DFT results

Formula  Symmetry  Theory  Result
Hf-V-Ag compound HfVAg  No. 129  PBEsol  cell volume V 101.1 Å³; number of atoms in the cell 6
Ba4SbTe2I  No. 3  r2SCAN  cell volume V (16 atoms) 717.6 Å³; volume per atom 44.85 Å³